First-principles data

La3Zn2Si (P4/mmm, tetragonal) was studied in SevenNet-l3i5 (machine-learned potential), where its C44 equals 31.60 GPa, its Poisson's ratio νH in the Hill approximation equals 0.344, its speed of sound (longitudinal, polycrystalline) equals 3.574 km s⁻¹, its polycrystalline transverse sound velocity equals 1.742 km s⁻¹ and its Debye temperature from elastic wave velocities equals 196.0 K.
Within DFT (r2SCAN), MnCoFe2Al8 (P4/mmm) (1 + 1 superlattice) (remark: doubtful) is found to have a C44 of 171.2 GPa, a Poisson's ratio νH in the Hill approximation of 0.222, a speed of sound (longitudinal, polycrystalline) of 6.022 km s⁻¹, a polycrystalline transverse sound velocity of 3.601 km s⁻¹ and a Debye temperature from elastic wave velocities of 506.2 K.
Ru3CoNi4 (P4/mmm, tetragonal) was studied in PET-OMat-S (machine-learned potential), where its C44 equals 156.4 GPa, its Poisson's ratio νH in the Hill approximation equals 0.299, its speed of sound (longitudinal, polycrystalline) equals 5.926 km s⁻¹, its polycrystalline transverse sound velocity equals 3.175 km s⁻¹ and its Debye temperature from elastic wave velocities equals 461.1 K.
Within PET-OMat-S (machine-learned potential), Li2CuTaTe4 (P-42m) is found to have a C44 of 5.21 GPa, a largest normal-mode wavenumber at the simulation cell's Brillouin-zone center of 339.4 cm^-1, a Poisson's ratio νH in the Hill approximation of 0.255, a speed of sound (longitudinal, polycrystalline) of 1.976 km s⁻¹, a polycrystalline transverse sound velocity of 1.134 km s⁻¹ and a Debye temperature from elastic wave velocities of 117.3 K.
Within PET-OMAD-S (machine-learned potential), MgLi2SnS4 (P-42m) is found to have a C44 of 21.93 GPa, a Poisson's ratio νH in the Hill approximation of 0.307, a speed of sound (longitudinal, polycrystalline) of 4.824 km s⁻¹, a polycrystalline transverse sound velocity of 2.547 km s⁻¹ and a Debye temperature from elastic wave velocities of 303.8 K.
Within DFT (PBEsol), CsLiTeCl6 (P312) is found to have a C44 of 6.68 GPa, a Poisson's ratio νH in the Hill approximation of 0.327, a speed of sound (longitudinal, polycrystalline) of 2.787 km s⁻¹, a polycrystalline transverse sound velocity of 1.412 km s⁻¹ and a Debye temperature from elastic wave velocities of 148.3 K.
Within MACE-MPA-0 (machine-learned potential), Li2TlAsBr6 (R-3, rhombohedral) is found to have a C44 of 5.03 GPa, a Poisson's ratio νH in the Hill approximation of 0.281, a speed of sound (longitudinal, polycrystalline) of 2.496 km s⁻¹, a polycrystalline transverse sound velocity of 1.378 km s⁻¹ and a Debye temperature from elastic wave velocities of 143.4 K.
Within SevenNet-0 (machine-learned potential), LaCdPSe (R-3m, rhombohedral) (lattice fixed to that of LaCdPS) is found to have a C44 of 28.59 GPa, a Poisson's ratio νH in the Hill approximation of 0.371, a speed of sound (longitudinal, polycrystalline) of 4.082 km s⁻¹, a polycrystalline transverse sound velocity of 1.848 km s⁻¹ and a Debye temperature from elastic wave velocities of 212.3 K.
LiIBr2 (R-3m, rhombohedral) was studied in SevenNet-l3i5 (machine-learned potential), where its C44 equals 1.08 GPa and its Poisson's ratio νH in the Hill approximation equals 0.371.
Within PET-OMat-S (machine-learned potential), La2Cr2O3Te2 (I4/mmm, tetragonal) (remark: not the ground state) is found to have a C44 of 8.49 GPa, a Poisson's ratio νH in the Hill approximation of 0.357, a speed of sound (longitudinal, polycrystalline) of 4.001 km s⁻¹, a polycrystalline transverse sound velocity of 1.889 km s⁻¹ and a Debye temperature from elastic wave velocities of 230.7 K.
Ba4InGa3Bi4 (P3m1, trigonal) was studied in PET-MAD-S 1.6 (machine-learned potential), where its C44 equals 23.88 GPa, its largest normal-mode wavenumber at the simulation cell's Brillouin-zone center equals 150.1 cm^-1, its formation energy referenced to the P3m1 phases of BaGaBi and BaInBi equals 2.755 meV atom⁻¹, its Poisson's ratio νH in the Hill approximation equals 0.295, its speed of sound (longitudinal, polycrystalline) equals 2.885 km s⁻¹ and its polycrystalline transverse sound velocity equals 1.556 km s⁻¹.
Within DFT (PBEsol), MgYRhCu (F-43m, cubic) is found to have a C44 of 33.33 GPa, a directionally averaged bare plasma frequency of 5.615 eV, a bulk resistivity × MFP, directional mean of 9.146 10⁻¹⁶ Ω m², a Poisson's ratio νH in the Hill approximation of 0.370, a speed of sound (longitudinal, polycrystalline) of 4.479 km s⁻¹ and a polycrystalline transverse sound velocity of 2.033 km s⁻¹.
Na2LiCoH6 (P-3m1, trigonal) was studied in MACE-MPA-0 (machine-learned potential), where its C44 equals 7.23 GPa, its Poisson's ratio νH in the Hill approximation equals 0.282, its speed of sound (longitudinal, polycrystalline) equals 5.353 km s⁻¹, its polycrystalline transverse sound velocity equals 2.951 km s⁻¹ and its Debye temperature from elastic wave velocities equals 446.6 K.
Within EAM (force field), NiCu3Ag2 (P-3m1, trigonal) is found to have a C44 of 29.56 GPa, a Poisson's ratio νH in the Hill approximation of 0.377, a speed of sound (longitudinal, polycrystalline) of 4.113 km s⁻¹, a polycrystalline transverse sound velocity of 1.828 km s⁻¹ and a Debye temperature from elastic wave velocities of 255.2 K.
Li2PtAl (F-43m, cubic) was studied in DFT (r2SCAN), where its C44 equals 64.11 GPa, its Poisson's ratio νH in the Hill approximation equals 0.302, its speed of sound (longitudinal, polycrystalline) equals 4.491 km s⁻¹, its polycrystalline transverse sound velocity equals 2.390 km s⁻¹ and its Debye temperature from elastic wave velocities equals 332.2 K.
Zr6Ti4ZnAg (I4/mmm) was studied in PET-MAD-S 1.6 (machine-learned potential), where its C44 equals 51.50 GPa, its Poisson's ratio νH in the Hill approximation equals 0.359, its speed of sound (longitudinal, polycrystalline) equals 4.450 km s⁻¹, its polycrystalline transverse sound velocity equals 2.086 km s⁻¹ and its Debye temperature from elastic wave velocities equals 256.9 K.